[r²SCAN] Ca2Pd2GaAl (Ibam): field gradient Vzz (Al) = 0.78 ×10²¹ V/m², field gradient's asymmetry (Al) = 0.79, quadrupole coupling size (Al) = 2.77 MHz, highest NQR line (Al) = 0.759 MHz
[r²SCAN+rVV10] thulium(10-10)/Cu2CdSiSe4(110) junction: shortest distance across = 2.68 Å, interface dipole = -0.49 eV
[rev-vdW-DF2] TiSnPtTe6 (R3): formation energy = -0.34 eV/atom
[r²SCAN+U] CoAs2O4 (P42/mbc): shear modulus = 27 GPa, Young's modulus = 71 GPa
[r²SCAN shifted to the HSE06 gap] RaTaF7 (P21/m): onset of direct absorption at 1 per μm = 8.11 eV, computed onset above band gap = 0.11 eV, onset of direct absorption at 10 per μm = 8.66 eV, direct absorption at 589 nm = 0.00 per μm, efficiency of an ideal solar cell 0.5 μm thick by direct absorption = 0.0 %
[a model fitted to full electron-phonon transport (PBEsol, on bands fitted to HSE06's)] Sr2BeO3 (Cmce): best power factor with electrons, as a mean over directions, by a model fitted to full matrix elements = 1.8 μW/(cm K²)
[r²SCAN] In4BNP4 (R3m), on the lattice of Ga4BNP4 (remark: without LO-TO splitting): highest zone-center phonon = 851 cm-1
[HISS] SrNi2Ga3 (P6/mmm): density of states within about 0.2 eV of the Fermi level = 0.495 states/eV per atom